Calculated properties

crystal  symmetry  system  functional  remark  result  expt.
AlAsGa₂N₂  #156  -  r2SCAN  -  lattice parameter a 3.405 Å; c-axis length 17.10 Å; mass per unit volume 5.211 g/cc; ⟨d_NN⟩ 2.020 Å; minimum distance from Ga to its nearest neighbors 1.953 Å; distance from Ga to its farthest first-shell neighbor 2.039 Å  -
As₃Ga₃InP  #160  Cd_In, 1 in 4  r2SCAN  -  lattice parameter a 4.020 Å; c-axis length 40.09 Å; average distance from the dopant site to its 4 nearest neighbors 2.561 Å; relative change in volume per atom -0.507 %  -
Mo₃Nb₂Ta  #10  -0.5% biaxial strain in the (001) plane  r2SCAN  -  lattice parameter a 2.807 Å; b 4.465 Å; c-axis length 7.967 Å; mass per unit volume 10.89 g/cc; ⟨d_NN⟩ 2.751 Å; minimum distance from Mo to its nearest neighbors 2.749 Å  -
Se  P21  -  rev-vdW-DF2  doubtful  lattice parameter a 4.119 Å; c-axis length 4.126 Å  -
Ca2Ir2GeSi  P4mm  -  r2SCAN  -  lattice parameter a 4.148 Å; c-axis length 6.952 Å  -
Ag₂CaSe₂  #164  In_Ca, 1 in 6  r2SCAN  -  lattice parameter a 4.331 Å; c-axis length 7.138 Å; average distance from the dopant site to its 6 nearest neighbors 2.955 Å; relative change in volume per atom 0.033 %  -
Ga2O3  Pbcn  +1% uniaxial strain along [001]  HSE06  -  lattice parameter a 7.314 Å; b 4.987 Å; c-axis length 5.156 Å; mass per unit volume 6.619 g/cc; ⟨d_NN⟩ 1.938 Å; minimum distance from O to its nearest neighbors 1.937 Å  unstrained Ga2O3 (alpha, R-3c): density 6.44 g/cm³
Ni9Zn2Sb  P4/mmm  -  r2SCAN  -  lattice parameter a 3.613 Å; c-axis length 10.61 Å  -
Ag₂CaIn₂  #69  -  PBEsol  -  lattice parameter a 6.084 Å; b 6.103 Å; c-axis length 25.03 Å  -
YAgSe2  C2/m  +3% biaxial strain in the (100) plane  r2SCAN  -  lattice parameter a 15.46 Å; b 4.315 Å; c-axis length 7.432 Å; mass per unit volume 5.419 g/cc; ⟨d_NN⟩ 2.711 Å; minimum distance from Ag to its nearest neighbors 2.629 Å  unstrained YAgSe2 (orthorhombic, AgErSe2 type, P212121): density 5.79 g/cm³ (X-ray density)
CaCrO₄ (calcium chromate)  #141  at 5 GPa  PBEsol  -  lattice parameter a 7.074 Å; c-axis length 6.141 Å; mass per unit volume 3.373 g/cc; ⟨d_NN⟩ 1.748 Å; minimum distance from Cr to its nearest neighbors 1.638 Å; distance from Cr to its farthest first-shell neighbor 1.638 Å  CaCrO4 (I41/amd) at ambient pressure: density 3.22 g/cm³ (293 K); CaCrO4 (ZrSiO4 type, I41/amd) at ambient pressure: a = 7.25, c = 6.34 Å
hcp Ho  P63/mmc  -  PBE  -  lattice parameter a 3.602 Å; c-axis length 5.591 Å  a = 3.577, c = 5.616 Å (α, hcp)